Simulation summary

Q: What does r²SCAN+rVV10 with HSE06 band edges give for a PbS(100) [Fm-3m]/Sb2Se3(100) [Pnma] heterostructure?
A: The valence band offset (PbS relative to Sb2Se3) is 1.04 eV.

Task: estimate the r²SCAN+rVV10 with HSE06 band edges result for a PdSe(110) [P42/mbc]/InPO4(010) [Cmcm] heterostructure.
Answer: valence band offset (PdSe relative to InPO4) 2.07 eV and conduction band offset (PdSe relative to InPO4) -1.55 eV

Q: What does r²SCAN+rVV10 with HSE06 band edges give for a LiTa3O8(110) [C2/c]/Ca2Si(011) [Pnma] heterostructure, fit 2?
A: The valence band offset (LiTa3O8 relative to Ca2Si) is -4.65 eV and the conduction band offset (LiTa3O8 relative to Ca2Si) is -0.422 eV.

Task: estimate the r²SCAN+rVV10 with HSE06 band edges result for an AlInP2(100) [P-4m2] [zincblende (110)]/InGaAs2(112) [P-4m2] [zincblende (110)] heterostructure, fit 3 (remark: not checked against measurements).
Answer: valence band offset (AlInP2 relative to InGaAs2) -0.85 eV and conduction band offset (AlInP2 relative to InGaAs2) 0.78 eV

Task: estimate the r²SCAN+rVV10 with HSE06 band edges result for a Sb2Se3(100) [Pnma]/FeP2(101) [Pnnm] heterostructure.
Answer: valence band offset (Sb2Se3 relative to FeP2) -0.204 eV and conduction band offset (Sb2Se3 relative to FeP2) -0.478 eV

Task: estimate the r²SCAN+rVV10 with HSE06 band edges result for Immm K2PtS2(001) on Fd-3m C(100).
Answer: valence band offset (K2PtS2 relative to C) 1.40 eV and conduction band offset (K2PtS2 relative to C) -1.50 eV

Task: estimate the r²SCAN+rVV10 with HSE06 band edges result for a K3As(0001) [P63/mmc]/Si(111) [Fd-3m] heterostructure, fit 2.
Answer: valence band offset (K3As relative to Si) -0.143 eV and conduction band offset (K3As relative to Si) -0.530 eV

Task: estimate the r²SCAN+rVV10 with HSE06 band edges result for a CaF2(111) [Fm-3m]/BaTiO3(100) [P4mm] heterostructure.
Answer: valence band offset (CaF2 relative to BaTiO3) -2.77 eV and conduction band offset (CaF2 relative to BaTiO3) 3.44 eV